First-principles data

compound & space group & functional & average nearest-neighbor distance for indium atoms [Å] \\
\hline
monoclinic In$_{4}$NP$_{2}$As & Pm & DFT (r2SCAN) & 2.302 \\